First-principles data

## SnCuAgSc (space group #216)
DFT (r2SCAN) results
unit cell volume (16 atoms): 285.7 Å³
volume per atom: 17.86 Å³

## Mo2N (space group R-3m)
PET-OMat-S (machine-learned potential) results
unit cell volume (hexagonal axes, 9 atoms): 108.6 Å³

## RuAsTe (space group P21/c)
DFT (r2SCAN) results
unit cell volume: 239.2 Å³
number of formula units Z: 4

## TaO<sub>5</sub>As (space group #62)
DFT (r2SCAN) results
unit cell volume (Z = 4): 384.2 Å³

## SbTe<sub>3</sub> (space group #123)
N12 results
unit cell volume: 123.2 Å³
number of atoms in the cell: 4
volume per atom: 30.81 Å³

## RbAgC2 (space group P42/mmc)
PET-MAD-S 1.6 (machine-learned potential) results
unit cell volume: 212.7 Å³
number of formula units Z: 2
volume per atom: 26.58 Å³

## Ni<sub>3</sub>Co<sub>3</sub>Mo<sub>2</sub> (space group #99)
DFT-PBE results
unit cell volume (Z = 1): 94.20 Å³

## Cs2NiPdCl6 (space group P-6m2)
r2SCAN+U results
unit cell volume (Z = 2): 528.2 Å³

## ZnMg<sub>3</sub>O<sub>4</sub> (space group #139)
DFT (r2SCAN) results
unit cell volume (16 atoms): 150.4 Å³
volume per atom: 9.400 Å³

## CsIn2NpI6 (space group R3)
r2SCAN+rVV10 results
unit cell volume (hexagonal axes): 1447 Å³
number of formula units Z: 3
volume per atom: 48.22 Å³

## rock-salt ScN (space group Fm-3m)
DFT (r2SCAN) results
unit cell volume: 91.60 Å³
number of formula units Z: 4

## InSbO<sub>3</sub> (space group #215)
r2SCAN+rVV10 results
unit cell volume (80 atoms): 1157 Å³

## Ru<sub>2</sub>SrAs<sub>2</sub> (space group #139)
TPSS results
unit cell volume: 197.7 Å³
number of atoms in the cell: 10

## NbTa<sub>3</sub>C<sub>2</sub>N<sub>2</sub> (space group #25)
rVV10 results
unit cell volume: 92.69 Å³
number of atoms in the cell: 8

## SnNi<sub>5</sub>B (space group #123)
DFT (r2SCAN) results
unit cell volume: 78.19 Å³
number of atoms in the cell: 7

## CdZr<sub>2</sub>N (space group #63)
r2SCAN+D3(BJ)+SOC results
unit cell volume (Z = 4): 267.9 Å³
volume per atom: 16.74 Å³